{"formula": "ZnAuC3N3", "sg": "Aem2, #39", "xc": "PBE0", "electronic band gap at the PBE0 level [eV]": 5.37}
{"formula": "EuB2O3F2", "sg": "P321, #150", "xc": "PBE0", "electronic band gap at the PBE0 level [eV]": 6.02}